{"formula": "Y10Bi3Sb3", "sg": "P-62m, hexagonal", "xc": "r²SCAN+rVV10", "resistivity times mean free path along worst axis [×10⁻¹⁶ Ω m²]": 40.8, "spin polarisation of current [%]": 33}